AlAs4BGa2 in P3m1, #156; DFT (PBEsol); unit cell volume (Z = 1) 163.6 Å³; volume per atom 20.45 Å³
B2Co3Y in P6/mmm, #191; DFT (PBEsol); volume of the unit cell 63.16 Å³; number of formula units Z 1